DFT results

At the DFT (r2SCAN) level, Er$_{2}$SiO$_{4}$Se (Pbcm) shows a bulk modulus of 125 GPa.